Computed values

Interstitial Ta in Sr2TaN3 (C2/c) was studied in HSE (remark: further charges may be stable), where its E(0/1-) - E_VBM equals 2.72 eV and its E_CBM - E(0/1-) equals 0.79 eV.

Within HSE, N_{Se} in 2H-tungsten(IV) selenide is found to have a net magnetic moment of the defect with charge 0 of 1 μ_B and a net magnetic moment of the defect with charge -1 of 0 μ_B.

Within r²SCAN, Sr3PaPu2N6 (C2/m) is found to have a protactinium site moment of 0.07 μ_B and a plutonium site moment of 4.03 μ_B.

Within r²SCAN, Mg2NiIn2 (I41/amd) is found to have a volume-normalized absorption cross section of a small nanosphere in water (400–700 nm) of 15 μm²/μm³ and a volume-normalized absorption cross section of a small nanosphere in water (700–1350 nm) of 3.7 μm²/μm³.